Simulation summary

NaLaCdCl6 in P-31c by r²SCAN+rVV10 -> mean Bader charge on sodium atoms 0.89 e, mean Bader charge on lanthanum atoms 2.14 e, mean Bader charge on cadmium atoms 1.23 e, mean Bader charge on chlorine atoms -0.71 e
Na2AgMnCl5 in Cmc21 by r²SCAN+U -> mean Bader charge on sodium atoms 0.89 e, mean Bader charge on silver atoms 0.60 e, mean Bader charge on manganese atoms 1.45 e, mean Bader charge on chlorine atoms -0.77 e
Mg4Bi3 in I-43d by r²SCAN+rVV10 -> mean Bader charge on magnesium atoms 1.52 e, mean Bader charge on bismuth atoms -2.03 e
Mn2AgZn9 in P4/mmm by r²SCAN -> mean Bader charge on manganese atoms 0.45 e, mean Bader charge on silver atoms -0.37 e, mean Bader charge on zinc atoms -0.06 e
Mg3InN in Pm-3m by r²SCAN -> mean Bader charge on magnesium atoms 1.62 e, mean Bader charge on indium atoms -2.32 e, mean Bader charge on nitrogen atoms -2.54 e
Mg3Ag13 in P4mm by r²SCAN -> mean Bader charge on magnesium atoms 1.57 e, mean Bader charge on silver atoms -0.36 e
MgSc2S4 in Fd-3m by r²SCAN -> mean Bader charge on magnesium atoms 1.69 e, mean Bader charge on scandium atoms 1.90 e, mean Bader charge on sulfur atoms -1.37 e
AgGe2SiP4 in Fmm2 by r²SCAN -> mean Bader charge on silver atoms 0.17 e, mean Bader charge on germanium atoms 0.69 e, mean Bader charge on silicon atoms 2.08 e, mean Bader charge on phosphorus atoms -0.91 e